Task: estimate the r2SCAN result for Ni5B3 (nickel boride) [C2/m, no. 12].
Answer: density 7.92 g/cm³, cohesive energy 5.50 eV/atom and states at Fermi level 0.352 per eV per atom

Task: estimate the PBEsol result for FeGa2Al6 intermetallic [P-62m, no. 189] (120° spin spiral).
Answer: density of states within about 0.4 eV of the Fermi level 0.339 states/eV per atom, largest spin moment on one atom 0.441 μB and energy relative to the parallel start -3.530 meV per Fe atom

Q: What does r2SCAN give for YMg6Zn6 intermetallic [Immm, no. 71]?
A: The mean Bader charge (Y) is 1.35 e and the mean Bader charge (Zn) is -1.49 e.

Q: What does r2SCAN give for Mg4VO5 (magnesium vanadium oxide) [R-3m, no. 166]?
A: The bulk modulus is 171 GPa.

Q: What does r2SCAN give for Ce2MnO2Te2 [C2/m, no. 12]?
A: The electron mass (along b) is 0.65 m_e, the electron mass (at 3° from the normal to the ab plane) is 1.9 m_e and the electron mass (at 3° from a) is 3.2 m_e.

Task: estimate the r2SCAN result for the (10-10) surface of NiAs-type CrTe [P63/mmc] (ending in Te over 2 Cr).
Answer: surface energy 0.47 J/m²

Q: What does r2SCAN give for Ru2ZrAl intermetallic [P4/mmm, no. 123]?
A: The interband ε2 (0.5 eV) is 32, the interband ε2 (0.75 eV) is 17, the interband ε2 (1 eV) is 7.4, the interband ε2 (1.25 eV) is 11, the interband ε2 (1.5 eV) is 11 and the interband ε2 (2 eV) is 13.

Q: What does r2SCAN+rVV10 give for BaCu2InSe4 (barium copper indium selenide) [I-42m, no. 121]?
A: The electrons per atom (filled shells, In 5p) is 1.6, the electrons per atom (filled shells, Se 4p) is 4.9 and the band centre from the Fermi level (filled shells, Se 4p) is -2.83 eV.

Task: estimate the r2SCAN result for MnAu5Zn4 intermetallic [P4/mmm, no. 123].
Answer: plasma frequency 7.61 eV, rms Fermi velocity 11.3 ×10⁵ m/s, resistivity times mean free path 10.1 ×10⁻¹⁶ Ω m², lowest plasma frequency 6.92 eV, highest plasma frequency 7.93 eV and resistivity times mean free path along best axis 9.10 ×10⁻¹⁶ Ω m²

Task: estimate the r2SCAN result for Y5HfZn6 intermetallic [Immm, no. 71].
Answer: bulk modulus 73 GPa

Task: estimate the r2SCAN+U result for NaAlNpO5 [C2/c].
Answer: field gradient Vzz (Na) 1.62 ×10²¹ V/m², field gradient's asymmetry (Na) 0.40, quadrupole coupling size (Na) 4.07 MHz, highest NQR line (Na) 2.09 MHz, field gradient Vzz (Al) -0.71 ×10²¹ V/m² and field gradient's asymmetry (Al) 0.99

Task: estimate the r2SCAN+SOC result for KCdSb [P4/nmm] (remark: The undoped crystal's own electrons and holes change the coefficient by 10 μV/K or more up to 10²⁰ per cm³ at 300 K, up to 10²⁰ at 600 K and up to 10²⁰ at 900 K, and the second set's often at heavier doping and lower temperature too. Those values, of which some even have their sign reversed, hang on the gap, and on giving electrons and holes the same relaxation time. r2SCAN usually makes a gap too narrow. HSE06 gives these bands a gap of 0.14 eV).
Answer: undoped conductivity over relaxation time (300 K) 5.0 ×10¹⁸ per Ω m s, undoped conductivity over relaxation time (600 K) 8.9 ×10¹⁸ per Ω m s and undoped conductivity over relaxation time (900 K) 13 ×10¹⁸ per Ω m s

Task: estimate the r2SCAN+rVV10 result for PoS [P1, no. 1].
Answer: hole density of states mass 2.1 m_e, effective density of valence states at 300 K 7.7e+19 per cm³ and distance to the next valence band 0.09 eV

Q: What does PET-OMat-S+D3(BJ) (machine-learned potential) give for CsKCd2As2 (cesium potassium cadmium arsenide) [P3m1, no. 156]?
A: The volume is 34.9 Å³ per atom.

Q: What does r2SCAN give for Y2Co3Ge4 (yttrium cobalt germanide) [Cmce, no. 64]?
A: The formation energy is -0.48 eV per atom.

Task: estimate the r2SCAN+rVV10 shifted to the HSE06 gap result for CoTh6Cl15 [Im-3m].
Answer: refractive index at long wavelengths 2.26, electronic permittivity 5.11, refractive index at 589 nm 2.15, onset of direct absorption at 1 per μm 1.42 eV, calculated onset above band gap 0.00 eV and onset of direct absorption at 10 per μm 1.63 eV

Q: What does OFR2 give for Co3Si (cobalt silicide) [Pm-3m, no. 221]?
A: The density of states within about 0.2 eV of the Fermi level is 1.306 states/eV per atom, the mean Fermi velocity is 1.934 10⁵ m/s, the spin polarisation near the Fermi level is -40.28 % and the largest spin moment on one atom is 0.342 μB.

Task: estimate the r2SCAN+rVV10 result for Y3BiSe2 (yttrium bismuth selenide) [P-3m1, no. 164].
Answer: states at the Fermi level per eV per atom of its element (Y 4d) 0.64, states at the Fermi level per eV per atom of its element (Bi 6s) 0.005, states at the Fermi level per eV per atom of its element (Bi 6p) 0.089 and states at the Fermi level per eV per atom of its element (Se 4p) 0.061

Task: estimate the HSE06 result for Li2MgSiS4 [I-4] (+2% biaxial strain in the (001) plane).
Answer: calculated band gap 4.48 eV

Task: estimate the r2SCAN shifted to the HSE06 gap result for AgInAs2O7 [C2/c, no. 15].
Answer: refractive index at 589 nm (nearly perpendicular to the ab plane) 1.82, refractive index at 589 nm (at 8° from a) 1.85 and refractive index at 589 nm (along b) 1.86

Task: estimate the r2SCAN result for Ta3C (tantalum carbide) [C2/m, no. 12].
Answer: calculated band gap 0.00 eV

Task: estimate the r2SCAN+U result for MoP2O7 [C2/c, no. 15].
Answer: effective density of valence states at 300 K 1.8e+20 per cm³, distance to the next valence band of its spin 0.00 eV and distance to the valence top of the other spin 1.48 eV

Task: estimate the r2SCAN with HSE06's shift result for amorphous Hf42Ti31Al15Zr12 oxide (remark: a learned potential made the glass).
Answer: calculated Tauc gap 4.33 eV and refractive index at 633 nm 2.158

Q: What does HSE06+SOC give for electrons in Zr2NiRuBi2 [I-42d]?
A: The highest power factor over relaxation time (300 K) is 6.2 ×10¹⁰ W/(m K² s), the highest power factor over relaxation time (600 K) is 17 ×10¹⁰ W/(m K² s) and the highest power factor over relaxation time (900 K) is 30 ×10¹⁰ W/(m K² s).

Task: estimate the HSE06 result for Zr4Co4Ge7 (zirconium cobalt germanide) [I4/mmm, no. 139].
Answer: calculated band gap 0.00 eV

Q: What does r2SCAN+rVV10 shifted to the HSE06 gap give for PuHI2 [R3m, no. 160]?
A: The onset of direct absorption at 1 per μm is 2.97 eV, the calculated onset above band gap is 0.15 eV, the onset of direct absorption at 10 per μm is 3.01 eV, the direct absorption at 589 nm is 0.00 per μm and the efficiency of an ideal solar cell 0.5 μm thick by direct absorption is 4.1 %.

Q: What does r2SCAN give for BaCa2RuO5 (barium calcium ruthenium oxide) [Immm, no. 71]?
A: The mean Bader charge (Ba) is 1.55 e, the mean Bader charge (Ca) is 1.56 e, the mean Bader charge (Ru) is 1.79 e and the mean Bader charge (O) is -1.29 e.

Q: What does r2SCAN+D3(BJ)+SOC give for ZrScPd4Zn6 intermetallic [I4mm, no. 107] (remark: doubtful: it includes the strain energy of another functional's geometry)?
A: The energy of mixing from ScPd2Zn3 and ZrPd2Zn3 in the P4mm structure is 10.38 meV/atom.

Task: estimate the r2SCAN result for a neutral Sb antisite on the Nb site in Cr3Si-type Nb3Sb (cell size N_atoms = 32) (remark: doubtful: the average over energy may be far from the value at the Fermi level itself, and can even change the other way).
Answer: density of states within about 0.4 eV of the Fermi level 0.574 states/eV per atom

Q: What does r2SCAN+rVV10 with HSE06 band edges give for a Cr atom occupying a Mg lattice site in MgZnTeSe [R3m, no. 160] (at the defect's most favorable μ limit)?
A: The formation energy with Fermi level in mid gap is 0.78 eV.

Task: estimate the MACE-MPA-0 (machine-learned potential) result for the (0 0 1) face of CaNiIn2 intermetallic [Cmcm, no. 63] (t_film = 11.3 Å).
Answer: surface energy 0.93 J/m²

Task: estimate the r2SCAN result for the (0001) face of Li2BeNb4O8 (lithium beryllium niobium oxide) [R-3m, no. 166].
Answer: surface ionization energy 3.97 eV